Calculated properties

Task: estimate the PET-OMat-S (machine-learned potential) result for Au₂Nb₃Ti₃ in R32.
Answer: lowest optical phonon at the zone centre (negative if imaginary) 86.17 cm⁻¹